r2SCAN+rVV10 with HSE06 band edges run on K3Na2SnP3 (Cmce), Ni on Sn's site, in the growth that favours it most finished: formation energy (charge +3, Fermi level at VBM) = 0.95 eV, formation energy (charge +2, Fermi level at VBM) = 0.82 eV, formation energy (charge +1, Fermi level at VBM) = 1.18 eV, formation energy (charge 0, Fermi level at VBM) = 1.82 eV, formation energy (charge -1, Fermi level at VBM) = 2.77 eV, formation energy (charge -2, Fermi level at VBM) = 4.60 eV